Calculated properties

compound; space group; functional; result
AgCuIn2S4; P21; r2SCAN meta-GGA; bulk modulus B 65 GPa
Sr3MnN3; P63/m; r2SCAN meta-GGA; "root-mean-square displacement of Sr along one axis at 0 K 0.042 Å; root-mean-square displacement of Mn along one axis at 0 K 0.040 Å; root-mean-square displacement of N along one axis at 0 K 0.063 Å"
Hf3Zr2; Cmcm; r2SCAN meta-GGA; "Fermi-level DOS including spin-orbit effects 0.69 per eV per atom; cohesion energy calculated with SO coupling 5.84 eV per atom"
AuSnSb2; Cmmm; r²SCAN+rVV10; "imaginary part of the interband dielectric function at 0.5 eV 150; imaginary part of the interband dielectric function at 0.75 eV 78; imaginary part of the interband dielectric function at 1 eV 73; imaginary part of the interband dielectric function at 1.25 eV 46; imaginary part of the interband dielectric function at 1.5 eV 30; imaginary part of the interband dielectric function at 2 eV 15"
Ba4PdTi2O10; Cmce; r2SCAN meta-GGA; "energy above the hull (EAH) 0.0 meV/atom; cohesive energy Ec 5.81 eV per atom; ρ_calc 5.97 g/cm^3"
MgNbFe4; F-43m; r2SCAN meta-GGA; bulk modulus B 144 GPa
Fe2Pt4Ni3; C2/m; r2SCAN meta-GGA; "a 8.216 Å; b lattice parameter 3.803 Å; unit-cell parameter c 7.913 Å; ρ_calc 14.93 g/cm^3; mean nearest-neighbour distance 2.578 Å; lattice parameter β (conventional cell) 106.0 degrees"
La5Sn3P; P63/mcm; r2SCAN meta-GGA; "absorption cross section per unit volume of a small sphere in water from 400 to 700 nm 15 μm²/μm³; absorption cross section per unit volume of a small sphere in water from 700 to 1350 nm 5.8 μm²/μm³"